Computed values

- PdNiGe (P4/nmm, no. 129): DFT-r2SCAN volume of the unit cell (6 atoms) 80.94 Å³, volume per atom 13.49 Å³
- LiGdC₂O₆ (C2/c, no. 15): DFT-r2SCAN unit cell volume 419.2 Å³, number of formula units Z 4, volume per atom 10.48 Å³
- half-Heusler ErNiBi (F-43m): DFT-PBEsol volume of the conventional unit cell 260.6 Å³, number of formula units Z 4
- HfZrNi2Si4 (P4mm): DFT-r2SCAN unit-cell volume 119.8 Å³, number of formula units Z 1
- Cd₅SeTe₄ (I-4m2, no. 119): SevenNet-l3i5 (machine-learned potential) cell volume V (20 atoms) 700.4 Å³, volume per atom 35.02 Å³
- Ga₅Mg (P-62m, no. 189): DFT-r2SCAN unit-cell volume 109.2 Å³, number of atoms in the cell 6
- Hg₂Cd₃SeS₄ (Imm2, no. 44): Stillinger-Weber (force field) cell volume (20 atoms) 509.8 Å³
- Al₃GaAs₂Sb₂ (P3m1, no. 156): PET-MAD-S 1.6 (machine-learned potential) conventional cell volume 209.4 Å³, number of formula units Z 1
- CuAg₂ (P4/mmm, no. 123): DFT-r2SCAN conventional cell volume (6 atoms) 92.16 Å³
- Al2CS (R3m): MACE-MPA-0 (machine-learned potential) conventional cell volume (hexagonal axes, Z = 3) 187.4 Å³
- Ag₂KBS₃ (P-1, no. 2): r2SCAN+rVV10 volume of the conventional unit cell 305.5 Å³, number of atoms in the cell 14
- TiGeO₄ (I-4, no. 82): DFT-HSE06 unit cell volume 256.2 Å³, number of formula units Z 2
- Zn4SSeTe2 (I-4): Stillinger-Weber (force field) unit cell volume 398.0 Å³, number of formula units Z 2
- CoNi₃Fe₃Mn (Pmm2, no. 25): DFT-r2SCAN volume of the unit cell (16 atoms) 184.8 Å³
- SnSrSSe (Pmm2, no. 25): DFT-r2SCAN cell volume V (Z = 1) 114.2 Å³
- NiAs-type platinum monobismuthide: MACE-MPA-0 (machine-learned potential) unit cell volume 94.50 Å³, number of atoms in the cell 4
- CeNa₂Cl₆ (R-3, no. 148): r2SCAN+rVV10 volume of the conventional unit cell (hexagonal axes) 734.7 Å³, number of atoms in the cell 27
- aluminum chloride (AlCl₃) (C2/m, no. 12): r2SCAN+D4 volume of the conventional unit cell 357.9 Å³, number of atoms in the cell 16
- C15 ZrMo2 (Fd-3m): r2SCAN+D3 volume of the unit cell (24 atoms) 432.5 Å³, volume per atom 18.02 Å³
- SrHI₃O₉ (P2₁/c, no. 14): MS2 unit cell volume 841.1 Å³, number of atoms in the cell 56
- Pd₂Ta₅ (I4/mmm, no. 139): SevenNet-0 (machine-learned potential) volume of the conventional unit cell (Z = 2) 243.9 Å³
- FeMgLa₂O₆ (I4/m, no. 87): DFT-PBE unit cell volume (20 atoms) 234.0 Å³
- GaIn₅Se₆ (Cm, no. 8): SevenNet-l3i5+D3(BJ) (machine-learned potential) unit cell volume (Z = 2) 693.1 Å³
- ferberite (iron tungstate) (P2/c, no. 13): DFT-HSE06 unit-cell volume (12 atoms) 134.2 Å³